DFT results

Within DFT-r2SCAN, tetragonal AgAlSiO4 (I-4, tetragonal) is found to have a 298 K rms displacement ⟨u_c²⟩^(1/2) of oxygen atoms of 0.107 Å and a square root of the mean-square displacement (MSD) of O along an axis normal to c at 298 K of 0.095 Å.

Within DFT-r2SCAN, orthorhombic Cd2BeO3 (Cmc21, orthorhombic) is found to have a u_rms(O) along a at 298 K of 0.092 Å, a b-axis RMS displacement of O at 298 K of 0.088 Å and a 298 K rms displacement ⟨u_c²⟩^(1/2) of oxygen atoms of 0.096 Å.

Within DFT-r2SCAN, tetragonal Tb2Pd2Pb (P4/mbm, tetragonal) is found to have a 298 K rms displacement ⟨u_c²⟩^(1/2) of terbium atoms of 0.086 Å, a square root of the mean-square displacement (MSD) of Tb along an axis normal to c at 298 K of 0.102 Å, a 298 K rms displacement ⟨u_c²⟩^(1/2) of palladium atoms of 0.115 Å, a square root of the mean-square displacement (MSD) of Pd along an axis normal to c at 298 K of 0.098 Å, a 298 K rms displacement ⟨u_c²⟩^(1/2) of lead atoms of 0.117 Å and a square root of the mean-square displacement (MSD) of Pb along an axis normal to c at 298 K of 0.093 Å.

rhombohedral Sr6YSc(BO3)6 (R-3, rhombohedral) was studied in DFT-r2SCAN, where its 298 K rms displacement ⟨u_c²⟩^(1/2) of strontium atoms equals 0.085 Å, its square root of the mean-square displacement (MSD) of Sr along an axis normal to c at 298 K equals 0.088 Å, its 298 K rms displacement ⟨u_c²⟩^(1/2) of yttrium atoms equals 0.069 Å, its square root of the mean-square displacement (MSD) of Y along an axis normal to c at 298 K equals 0.075 Å, its 298 K rms displacement ⟨u_c²⟩^(1/2) of scandium atoms equals 0.066 Å and its square root of the mean-square displacement (MSD) of Sc along an axis normal to c at 298 K equals 0.072 Å.

Within r²SCAN+rVV10, orthorhombic CsCaI3 (Pnma) is found to have a u_rms(I) along a at 298 K of 0.194 Å, a b-axis RMS displacement of I at 298 K of 0.186 Å and a 298 K rms displacement ⟨u_c²⟩^(1/2) of iodine atoms of 0.198 Å.

monoclinic GdLu3S6 (P21/m, monoclinic) was studied in DFT-r2SCAN, where its u_rms(S) along a at 298 K equals 0.084 Å, its b-axis RMS displacement of S at 298 K equals 0.085 Å and its 298 K rms displacement ⟨u_c²⟩^(1/2) of sulfur atoms equals 0.083 Å.

orthorhombic Er3GaS6 (Cmc21, orthorhombic) was studied in DFT-r2SCAN, where its u_rms(Er) along a at 298 K equals 0.083 Å, its b-axis RMS displacement of Er at 298 K equals 0.089 Å, its 298 K rms displacement ⟨u_c²⟩^(1/2) of erbium atoms equals 0.084 Å, its u_rms(Ga) along a at 298 K equals 0.097 Å, its b-axis RMS displacement of Ga at 298 K equals 0.089 Å and its 298 K rms displacement ⟨u_c²⟩^(1/2) of gallium atoms equals 0.081 Å.

tetragonal Al4CON2 (I-42m, tetragonal) was studied in DFT-r2SCAN, where its 298 K rms displacement ⟨u_c²⟩^(1/2) of nitrogen atoms equals 0.061 Å and its square root of the mean-square displacement (MSD) of N along an axis normal to c at 298 K equals 0.061 Å.

tetragonal AgZn2AlO4 (I-42m, tetragonal) was studied in DFT-r2SCAN, where its 298 K rms displacement ⟨u_c²⟩^(1/2) of silver atoms equals 0.150 Å, its square root of the mean-square displacement (MSD) of Ag along an axis normal to c at 298 K equals 0.119 Å, its 298 K rms displacement ⟨u_c²⟩^(1/2) of zinc atoms equals 0.100 Å, its square root of the mean-square displacement (MSD) of Zn along an axis normal to c at 298 K equals 0.087 Å, its 298 K rms displacement ⟨u_c²⟩^(1/2) of aluminum atoms equals 0.078 Å and its square root of the mean-square displacement (MSD) of Al along an axis normal to c at 298 K equals 0.077 Å.

Within DFT-r2SCAN, triclinic Li8NbO6 (P-1, triclinic) is found to have a u_rms(Li) along a at 298 K of 0.111 Å, a b-axis RMS displacement of Li at 298 K of 0.114 Å, a 298 K rms displacement ⟨u_c²⟩^(1/2) of lithium atoms of 0.107 Å, a u_rms(Nb) along a at 298 K of 0.064 Å, a b-axis RMS displacement of Nb at 298 K of 0.060 Å and a 298 K rms displacement ⟨u_c²⟩^(1/2) of niobium atoms of 0.060 Å.

Within DFT-r2SCAN, Sm3NiAlS7 (P63) is found to have a 298 K rms displacement ⟨u_c²⟩^(1/2) of sulfur atoms of 0.089 Å and a square root of the mean-square displacement (MSD) of S along an axis normal to c at 298 K of 0.090 Å.

rhombohedral BaCa(SeO4)2 (R-3, rhombohedral) was studied in DFT-r2SCAN, where its 298 K rms displacement ⟨u_c²⟩^(1/2) of barium atoms equals 0.109 Å, its square root of the mean-square displacement (MSD) of Ba along an axis normal to c at 298 K equals 0.111 Å, its 298 K rms displacement ⟨u_c²⟩^(1/2) of calcium atoms equals 0.104 Å, its square root of the mean-square displacement (MSD) of Ca along an axis normal to c at 298 K equals 0.106 Å, its 298 K rms displacement ⟨u_c²⟩^(1/2) of selenium atoms equals 0.101 Å and its square root of the mean-square displacement (MSD) of Se along an axis normal to c at 298 K equals 0.090 Å.

Within r²SCAN+U, tetragonal GaCrMoO6 (P42nm, tetragonal) is found to have a 298 K rms displacement ⟨u_c²⟩^(1/2) of oxygen atoms of 0.065 Å and a square root of the mean-square displacement (MSD) of O along an axis normal to c at 298 K of 0.072 Å.

ferroelastic lead phosphate was studied in r²SCAN+rVV10, where its u_rms(O) along a at 298 K equals 0.115 Å, its b-axis RMS displacement of O at 298 K equals 0.135 Å and its 298 K rms displacement ⟨u_c²⟩^(1/2) of oxygen atoms equals 0.138 Å.

Within DFT-r2SCAN, monoclinic Dy2CuB8O16 (P21/c, monoclinic) is found to have a u_rms(Dy) along a at 298 K of 0.055 Å, a b-axis RMS displacement of Dy at 298 K of 0.072 Å, a 298 K rms displacement ⟨u_c²⟩^(1/2) of dysprosium atoms of 0.072 Å, a u_rms(Cu) along a at 298 K of 0.062 Å, a b-axis RMS displacement of Cu at 298 K of 0.064 Å and a 298 K rms displacement ⟨u_c²⟩^(1/2) of copper atoms of 0.096 Å.

Within r²SCAN+rVV10, orthorhombic GaRhSe3 (Pnma, orthorhombic) is found to have a u_rms(Se) along a at 298 K of 0.097 Å, a b-axis RMS displacement of Se at 298 K of 0.087 Å and a 298 K rms displacement ⟨u_c²⟩^(1/2) of selenium atoms of 0.100 Å.